DFT results

HSE06 hybrid DFT predicts that Na_{i} diffusion in 4H-silicon carbide (charge state +1) has a migration energy for two-dimensional diffusion in the (0 0 1) plane of 2.91 eV.

HSE06 hybrid DFT predicts that Zn_{i} diffusion in rutile titanium dioxide (charge state +2) has a migration energy along [0 0 1] of 0.08 eV.

RPA+ on r2SCAN's orbitals predicts that Ga migration by the vacancy mechanism in MgO (rock-salt, on Mg's site, paired with a vacancy of Mg, charge -1) (remark: this method missed its lab check) has a migration energy E_m for 3D transport of 2.05 eV.

HSE06 hybrid DFT gives Zn_{i} diffusion in ordered zinc-blende Si0.5Ge0.5 (charge state 0) a migration energy E_m for 3D transport of 1.10 eV.

HSE06 hybrid DFT predicts that Na migration by the interstitial mechanism in CdTe (F-43m) (zinc-blende, charge +1) has a migration barrier for 3D percolation of 0.58 eV.

r2SCAN meta-GGA predicts that In_{i} diffusion in orthorhombic disilicon dinitride oxide (charge state +1) has a migration energy along [0 0 1] of 0.82 eV.

HSE06 hybrid DFT predicts that Ru_{i} diffusion in bixbyite indium oxide (charge state +4, unpaired electrons: 2) (remark: The lowest form's or the saddle's largest moves, in the smaller cell and then in HSE06, add up to over 0.8 Å, so HSE06's value is less sure) has a migration barrier for 3D percolation of 1.58 eV.

HSE06 hybrid DFT gives vacancy-assisted diffusion of substitutional Al on Ga sites in zinc-blende gallium arsenide (charge state -3) a migration barrier for 3D percolation of 2.04 eV and an energy of the highest-lying transition state in which the impurity atom moves of 1.92 eV.

HSE06 on a learned potential's paths predicts that Cu vacancy diffusion in 3R-LaCuO2 (ion charge: 1, path: the easiest) has an E_m of 1.62 eV.

RPA+ on HSE06's orbitals predicts that Ag_{i} diffusion in polar orthorhombic hafnium oxide (charge state 0, unpaired electrons: 1) (remark: The program warned of lost_moment; this method missed its lab check) has a migration energy along the [0 0 1] direction of 1.29 eV.

r2SCAN on a learned potential's paths predicts that Pd vacancy diffusion in Pd2B (Pnnm, orthorhombic) (path: the easiest) has an E_m of 1.02 eV.

HSE06 hybrid DFT predicts that As_{i} diffusion in orthorhombic yttrium fluoride (charge state -1) has a migration barrier for 3D percolation of 0.95 eV.